Y3CS2 (C2/m)
functional: r2SCAN meta-GGA
volume: 19.7 Å³/atom

TlNa₂KI₄ (P2/m)
functional: r2SCAN+rVV10
volume: 37.5 Å³/atom

RuGa₈Ag₇Te₄S₁₂ (P1)
functional: r2SCAN meta-GGA
volume: 23.3 Å³/atom

NiOHF (R3m)
functional: r2SCAN+U+rVV10
volume: 9.6 Å³/atom

C₁₀H₁₀Cl₂O₃ (P2₁)
functional: r2SCAN+rVV10
volume: 10.0 Å³/atom

WZr₄C₅ (R-3m)
functional: r2SCAN meta-GGA
volume: 12.4 Å³/atom

AuAgMgSc (F-43m)
functional: r2SCAN meta-GGA
volume: 18.5 Å³/atom

AlTiC₂ (P4/mmm)
functional: HSE06 hybrid DFT
volume: 9.9 Å³/atom